1. LaCoSb₂ [P4/nmm, #129]: DFT-r2SCAN volume of the conventional unit cell 198.3 Å³, number of formula units Z 2
2. Li2InAlSe4 [I-4]: DFT-PBEsol volume of the conventional unit cell 389.0 Å³, number of formula units Z 2, volume per atom 24.31 Å³
3. C₃H₁₁IN₂ [P2₁/c, #14]: r2SCAN+rVV10 volume of the conventional unit cell (Z = 4) 671.2 Å³
4. CrI3 [R-3]: r2SCAN+rVV10 volume of the conventional unit cell (hexagonal axes) 818.4 Å³, number of atoms in the cell 24, volume per atom 34.10 Å³
5. InS [R3m, #160]: PBE+D3(BJ) volume of the conventional unit cell (hexagonal axes) 314.6 Å³, number of atoms in the cell 12
6. Mg₂Pt₁₀As₃P [C2, #5]: DFT-r2SCAN volume of the conventional unit cell 532.7 Å³, number of formula units Z 2
7. CaHfZrIr₂ [I4̄m2, #119]: HSE12s volume of the conventional unit cell 221.3 Å³, number of formula units Z 2
8. Co₂Ni₃ [R3̄m, #166]: DFT-r2SCAN volume of the conventional unit cell (hexagonal axes) 158.8 Å³, number of formula units Z 3
9. Y₆Pt₃AlGa₂ [C2, #5]: PET-OMat-S (machine-learned potential) volume of the conventional unit cell (24 atoms) 556.7 Å³
10. Ga₂AlAs₃ [C2, #5]: DFT-r2SCAN volume of the conventional unit cell 547.2 Å³, number of formula units Z 4
11. AlGaTe5 [I-4]: DFT-r2SCAN volume of the conventional unit cell (14 atoms) 462.2 Å³, volume per atom 33.02 Å³
12. Y₄SnBiS₂ [P2/m, #10]: PET-OMAD-S (machine-learned potential) volume of the conventional unit cell (8 atoms) 197.6 Å³, volume per atom 24.70 Å³
13. Ga2PSb [P-4m2]: DFT-PBE volume of the conventional unit cell 100.7 Å³, number of formula units Z 1
14. SrLa₂ZrO₆ [P2₁/c, #14]: SevenNet-0+D3(BJ) (machine-learned potential) volume of the conventional unit cell (Z = 2) 314.1 Å³
15. A15 V₃Ir: r2SCAN+rVV10 volume of the conventional unit cell (8 atoms) 106.8 Å³
16. SrFe2P2 [I4/mmm]: DFT-PBE volume of the conventional unit cell 167.1 Å³, number of atoms in the cell 10